DFT results

Formula & Symmetry & Case & Functional & Result \\
\hline
Sr₃Sb₂O₈ & R3̄m & - & PET-OMAD-S (machine-learned potential) & average volume per atom 16 Å3/atom \\
Cs₂LiBiBr₆ & Fm3̄m & - & r2SCAN+rVV10 & shear modulus 11.7 GPa; Young's modulus (Y) 29.8 GPa; negative ratio of transverse to axial strain 0.27; calculated density 4.71 g/cm3; bulk modulus B 21.8 GPa; Ranganathan–Ostoja-Starzewski anisotropy index 0.01 \\
Al₂GeS & I4̄2d & - & r2SCAN meta-GGA & E_form -0.5 eV per atom \\
Cu3Co2AlO6 & P-3m1 & - & r2SCAN+U & optical permittivity ε_opt 6.74; lowest zone-center optical phonon frequency 44 cm⁻¹; max. Gamma-point phonon frequency (incl. LO/TO splitting) 872 cm⁻¹ \\
Ca₂Ni₃ & P3̄m1 & at the lattice parameters of Sr₂Ni₃ & HSE06 hybrid DFT & minimum optical phonon frequency ω_min at the Γ point (imaginary modes negative) 66.38 cm⁻¹ \\
AuInS₂ & Pccm & - & r2SCAN+rVV10 shifted to the HSE06 gap & calculated absorption onset relative to the band gap 0.62 eV; threshold energy for direct absorption of 10 per micrometer 3.38 eV; linear absorption coefficient (direct transitions, 589 nm) 0.00 per μm; ideal solar cell efficiency η (thickness L = 0.5 μm, direct absorption) 6.4 % \\
KSbClF₃ & Pbca & - & r2SCAN meta-GGA & E_form -2.4 eV per atom \\
Dy(OH)₂Cl & P2₁/m & T/K = 300 & r2SCAN+rVV10 & phonon frequency at which cumulative κ_lat reaches 50% of the total 54 cm⁻¹; phonon frequency at which cumulative κ_lat reaches 90% of the total 153 cm⁻¹ \\
platinum disulfide (PtS₂) & R3̄m & electrons as charge carriers & HSE06 + SOC & absolute Seebeck coefficient S(T = 300 K) at doping level N = 1e+18 cm⁻³ -552 μV K⁻¹; absolute Seebeck coefficient S(T = 300 K) at doping level N = 1e+19 cm⁻³ -356 μV K⁻¹; absolute Seebeck coefficient S(T = 300 K) at doping level N = 1e+20 cm⁻³ -172 μV K⁻¹; absolute Seebeck coefficient S(T = 300 K) at doping level N = 1e+21 cm⁻³ -75 μV K⁻¹ \\
ScNiIn & P6̄2m & - & DFT-LDA & calculated density 7.27 g/cm3; energy relative to competing phases 15 meV per atom; DOS(EF) 0.88 per eV per atom \\
Y₃ScRh & C2/m & - & r2SCAN meta-GGA & plasma frequency 1.80 eV; RMS Fermi velocity 1.87 ×10⁵ m/s; electrical resistivity times electron MFP 30.4 ×10⁻¹⁶ Ω m²; minimum plasma energy ħω_p 1.67 eV; Drude plasma energy (maximum over directions) 1.94 eV; resistivity scaling figure of merit ρλ for the best axis 26.5 ×10⁻¹⁶ Ω m² \\
SrCa₂F₆ & I4/mmm & T/K = 600 & r2SCAN meta-GGA & a-axis lattice thermal conductivity 3.2 W m-1 K-1; LTC along the b-axis 3.2 W m-1 K-1; lattice thermal conductivity along the c axis 2.3 W m-1 K-1 \\
YCuZnP₂ & P3m1 & T/K = 600 & r2SCAN meta-GGA & force from third-order IFCs as % of that from second-order IFCs at classical thermal displacements 28; percentage of the inverse lifetime of heat-carrying phonons due to four-phonon collisions 33; tunnelling contribution as a percentage of thermal conductivity 7 \\
Zr₃Ni₄Ge₄ & Immm & - & r2SCAN meta-GGA & lightness (L*) 76; a* 0.00; b* value 1; C* value in CIELAB color space 1 \\
Ti₃Mn₂Al₃ & Immm & - & r2SCAN meta-GGA & 3d-projected local density of states at the Fermi level per eV per titanium atom 0.90; 3d-projected local density of states at the Fermi level per eV per manganese atom 0.58; 3p-projected local density of states at the Fermi level per eV per aluminum atom 0.21 \\
Sr₂PdSn₆ & Amm2 & - & r2SCAN meta-GGA & reflectivity (450 nm) 51 %; reflectivity (550 nm) 56 %; reflectivity (633 nm) 59 %; reflectivity (650 nm) 60 % \\